DFT results

Pd2Au2Ag3 (C2/m), (110)-oriented surface, 3.7 Å thick film
functional: SCAN+rVV10
calculated VBM–CBM gap: 0.00 eV

SrAuO2 (R-3m)
functional: r2SCAN
calculated VBM–CBM gap: 0.00 eV